crystal & symmetry & method & formation enthalpy [eV atom⁻¹] \\
\hline
Fr2Pb3I8 & C2/m & r2SCAN+rVV10 & -1.01 \\
Hf-Pd-Ni-Al compound Hf₃PdNi₂Al₃ & No. 189 & r²SCAN & -0.69 \\
Au-Hf-Al compound Au₂HfAl & No. 225 & MACE-MPA-0 (a learned potential that was trained on PBE), at its own relaxed structure and not DFT's & -0.50 \\
thallium magnesium titanium chloride (TlMgTiCl₆) & No. 9 & r2SCAN+U+rVV10 & -1.82 \\